First-principles data

HSE06 + SOC predicts that electrons in YHSe (P-6m2) has a S (300 K, doping 1e+18 cm⁻³) of -332 uV/K, a S (300 K, doping 1e+19 cm⁻³) of -150 uV/K and a S (300 K, doping 1e+20 cm⁻³) of -39 uV/K.
r2SCAN + SOC predicts that valence-band holes in triclinic magnesium pyrovanadate (remark: The holes are so heavy that they may hop rather than move in bands, which the calculation assumes) has a S (300 K, doping 1e+18 cm⁻³) of 740 uV/K, a S (300 K, doping 1e+19 cm⁻³) of 542 uV/K, a S (300 K, doping 1e+20 cm⁻³) of 346 uV/K and a S (300 K, doping 1e+21 cm⁻³) of 159 uV/K.
r2SCAN + SOC gives valence-band holes in monoclinic lithium propionate (P2<sub>1</sub>/c) (remark: The holes are so heavy that they may hop rather than move in bands, which the calculation assumes) a S (300 K, doping 1e+18 cm⁻³) of 810 uV/K, a S (300 K, doping 1e+19 cm⁻³) of 612 uV/K, a S (300 K, doping 1e+20 cm⁻³) of 414 uV/K and a S (300 K, doping 1e+21 cm⁻³) of 221 uV/K.
HSE06 + SOC predicts that n-type carriers in orthorhombic AgCa<sub>2</sub>Si<sub>3</sub> (Fmmm) has a S (300 K, doping 1e+18 cm⁻³) of -3 uV/K, a S (300 K, doping 1e+19 cm⁻³) of -3 uV/K, a S (300 K, doping 1e+20 cm⁻³) of -3 uV/K and a S (300 K, doping 1e+21 cm⁻³) of -3 uV/K.
r2SCAN + SOC gives n-type carriers in suredaite (PbS<sub>3</sub>Sn) (remark: The undoped crystal's own electrons and holes change the coefficient by 10 μV/K or more up to 10¹⁸ per cm³ at 900 K, and the second set's often at heavier doping and lower temperature too. Those values hang on the gap, and on giving electrons and holes the same relaxation time. r2SCAN usually makes a gap too narrow. HSE06 gives these bands a gap of 1.56 eV) a S (300 K, doping 1e+18 cm⁻³) of -570 uV/K, a S (300 K, doping 1e+19 cm⁻³) of -374 uV/K, a S (300 K, doping 1e+20 cm⁻³) of -193 uV/K and a S (300 K, doping 1e+21 cm⁻³) of -56 uV/K.
r2SCAN + SOC gives holes in Cu2CdO4 (I41/amd) (remark: The undoped crystal's own electrons and holes change the coefficient by 10 μV/K or more up to 10¹⁹ per cm³ at 600 K and up to 10²⁰ at 900 K, and the second set's often at heavier doping and lower temperature too. Those values, of which some even have their sign reversed, hang on the gap, and on giving electrons and holes the same relaxation time. r2SCAN usually makes a gap too narrow. HSE06 gives these bands a gap of 2.40 eV) a S (300 K, doping 1e+18 cm⁻³) of 774 uV/K, a S (300 K, doping 1e+19 cm⁻³) of 576 uV/K, a S (300 K, doping 1e+20 cm⁻³) of 381 uV/K and a S (300 K, doping 1e+21 cm⁻³) of 202 uV/K.
HSE06 + SOC gives valence-band holes in monoclinic AlCa<sub>2</sub>O<sub>6</sub>Sb (P2<sub>1</sub>/c) a S (300 K, doping 1e+18 cm⁻³) of 681 uV/K, a S (300 K, doping 1e+19 cm⁻³) of 483 uV/K, a S (300 K, doping 1e+20 cm⁻³) of 288 uV/K and a S (300 K, doping 1e+21 cm⁻³) of 126 uV/K.
HSE06 + SOC gives valence-band holes in rhombohedral calcium orthovanadate (R-3m) a S (300 K, doping 1e+18 cm⁻³) of 646 uV/K, a S (300 K, doping 1e+19 cm⁻³) of 448 uV/K, a S (300 K, doping 1e+20 cm⁻³) of 254 uV/K and a S (300 K, doping 1e+21 cm⁻³) of 106 uV/K.
r2SCAN + SOC gives n-type carriers in rhombohedral InMg<sub>2</sub>O<sub>6</sub>Sb (R3) a S (300 K, doping 1e+18 cm⁻³) of -352 uV/K, a S (300 K, doping 1e+19 cm⁻³) of -167 uV/K and a S (300 K, doping 1e+20 cm⁻³) of -48 uV/K.
HSE06 + SOC predicts that valence-band holes in rhombohedral Ba<sub>2</sub>BiNbO<sub>6</sub> (R-3) has a S (300 K, doping 1e+18 cm⁻³) of 485 uV/K, a S (300 K, doping 1e+19 cm⁻³) of 294 uV/K, a S (300 K, doping 1e+20 cm⁻³) of 128 uV/K and a S (300 K, doping 1e+21 cm⁻³) of 40 uV/K.
r2SCAN + SOC predicts that n-type carriers in rhombohedral ordered Mg<sub>0.5</sub>Zn<sub>0.5</sub>Se (R3m) has a S (300 K, doping 1e+18 cm⁻³) of -264 uV/K, a S (300 K, doping 1e+19 cm⁻³) of -100 uV/K and a S (300 K, doping 1e+20 cm⁻³) of -26 uV/K.
r2SCAN + SOC predicts that electrons in Ag2GaAlO4 (P-3m1) has a S (300 K, doping 1e+18 cm⁻³) of -394 uV/K, a S (300 K, doping 1e+19 cm⁻³) of -204 uV/K and a S (300 K, doping 1e+20 cm⁻³) of -66 uV/K.